DFT results

TiRe2Mo (Fm-3m) by PET-OMat-S (machine-learned potential) -> volume 15 Å³ per atom